W2VTe4Se2 in P3m1; HSE06 (remark: another spin order may be lower); magnetic moment per formula unit 1.08 μB